DFT results

Ta$_2$Nb$_3$Mo$_2$ (I4mm), spin-orbit: if heavy by Eliashberg theory (on r²SCAN's linear response, with PBEsol's spin-orbit correction) => isotropic Migdal–Eliashberg critical temperature 5.2 K, superconducting transition temperature from anisotropic Eliashberg theory in r2SCAN, including any correction for spin-orbit coupling 5.5 K, electron-phonon coupling constant λ 0.74, logarithmic moment ω$_{log}$ of the Eliashberg spectral function at the r2SCAN level, after any spin-orbit correction 15.5 meV, γ (r2SCAN, with SOC correction if any) 27.91 mJ/(mol K²), clean-limit λ$_L$ (r2SCAN, SOC-corrected where applicable) 37 nm
V4AlC3 MAX phase (P63/mmc) by isotropic Eliashberg theory in r²SCAN => isotropic Migdal–Eliashberg critical temperature 0.0 K
Sc$_5$O$_7$ (C2/m) by isotropic Eliashberg theory in r²SCAN => isotropic Migdal–Eliashberg critical temperature 0.0 K
Cu$_3$ZnS$_4$ (P-43m) by isotropic Eliashberg theory in r²SCAN => isotropic Migdal–Eliashberg critical temperature 1.0 K